{"compound": "orthorhombic MgRuB", "space_group": "Fddd", "method": "PBEsol, quasi-harmonic to first order, at constant pressure, with the electrons' part, if any", "heat capacity at constant pressure at 300 K by PBEsol [J/(mol K)]": 61.5}
{"compound": "tetragonal Nb3Ga2", "space_group": "P4/mbm", "method": "PBEsol, quasi-harmonic to first order, at constant pressure", "heat capacity at constant pressure at 300 K by PBEsol [J/(mol K)]": 118.0}
{"compound": "zinc-blende ZnSe", "space_group": "F-43m", "observed": "heat capacity 49 J/(mol K) (polycrystal, CVD)", "method": "PBEsol, quasi-harmonic to first order, at constant pressure, with the electrons' part, if any", "heat capacity at constant pressure at 300 K by PBEsol [J/(mol K)]": 47.6}
{"compound": "hexagonal niobium disilicide (NbSi2)", "observed": "heat capacity 15.443 cal/(mol K) (298 K)", "method": "PBEsol, quasi-harmonic to first order, at constant pressure", "heat capacity at constant pressure at 300 K by PBEsol [J/(mol K)]": 66.3}